monoclinic CaMg3GeN4 [Cm] | r2SCAN | net moment: 0.0 μB/atom